Simulation summary

1. NbZrCrN3 (No. 107): PET-OMat-S (machine-learned potential) cell volume V (Z = 2) 130.6 Å³, volume per atom 10.88 Å³
2. NiSiO4 (No. 12): r2SCAN+U cell volume V 1181 Å³, number of atoms in the cell 96